## Al8P5As3 [Amm2], Amm2 order with 54% unlike pairs
MACE-MPA-0 (machine-learned potential) results
relative energy taking the Amm2 atomic ordering with 38% unlike-species pairs as zero: 0.434 meV per atom